Calculated properties

Calculations on neutral Vac_O in rhombohedral perovskite CuLaO3 (O-rich conditions) with r2SCAN+U yield an E_form of 1.15 eV.

With r2SCAN, we obtain for neutral Vac_Si in tetragonal Cu2LaSi2 (space group I4/mmm) (Si-rich conditions) an E_form of 2.38 eV.

Calculations on a neutral Si-on-Sn antisite (site 1 of 3) in Sn3Si4Ge7 (space group Imm2) (28-atom cell, from the pure elements) with PET-OMAD-S (machine-learned potential) yield an E_form of -0.10 eV.

Calculations on neutral Vac_Sb in cubic SnRh4Ti4Sb3 (space group P-43m) (Sb-rich conditions) with r2SCAN yield an E_form of 4.43 eV.

Calculations on neutral Vac_In in rhombohedral InBiTe2 (space group R-3m) (In-rich conditions) with r2SCAN+rVV10 yield an E_form of 0.28 eV.

Calculations on neutral O_i in cubic Pd6LuNaO8 (space group Pm-3) (relative to the pure elements, supercell of 32 atoms) with PBEsol yield an E_form of 2.42 eV.

Calculations on a neutral P interstitial in In2Ga4P3As3 (space group P-4m2) (24-atom cell, from the pure elements) with PBEsol yield an E_form of 2.64 eV.

With BEEF-vdW, we obtain for neutral Vac_Ge (site 6 of 11) in trigonal ordered Sn0.25Ge0.6875Si0.0625 (space group P3m1) (relative to the pure elements, supercell of 48 atoms) (remark: doubtful: it includes the strain energy of another functional's geometry) an E_form of 1.75 eV.

With PET-OMat-S (machine-learned potential), we obtain for neutral Vac_Cu (10-fold site) in monoclinic Cu8Ni4Y (space group C2/m) (relative to the pure elements, supercell of 26 atoms) an E_form of 1.30 eV.

Calculations on neutral Vac_Hf (14-fold site) in tetragonal ordered HfPdCuIn0.5Ga0.5 (space group P-4m2) (relative to the pure elements, supercell of 32 atoms) with HSE06 (remark: doubtful: it includes the strain energy of another functional's geometry) yield an E_form of 1.42 eV.

Calculations on neutral Vac_Sr in triclinic Sn4Mg2Sr (space group P-1) (relative to the pure elements, supercell of 28 atoms) with AM05 (remark: doubtful: it includes the strain energy of another functional's geometry) yield an E_form of 2.26 eV.

Calculations on neutral Vac_Si in orthorhombic Bi2SiO5 (space group Cmc2_1) (Si-rich conditions) with r2SCAN yield an E_form of 10.80 eV.

Calculations on neutral Mg_i in tetragonal NiY2Mg (space group P4/mmm) (relative to the pure elements, supercell of 32 atoms) with r2SCAN+rVV10 yield an E_form of 1.10 eV.

With r2SCAN, we obtain for a neutral In vacancy in ZnIn2SnP4 (space group I-42m) (In-rich) (remark: ends as P on In's site beside a vacancy of P) an E_form of 3.37 eV.

With r2SCAN+U, we obtain for a neutral O vacancy in Co3(BO3)2 (space group Pnnm) (site 8h at 0.2 0.71 0.36, O-rich) an E_form of 6.09 eV.

Calculations on neutral Te_Pb (site 5 of 6) in monoclinic ordered Pb3CdSe0.5Te3.5 (space group Pm) (relative to the pure elements, supercell of 32 atoms) with PBEsol yield an E_form of 1.35 eV.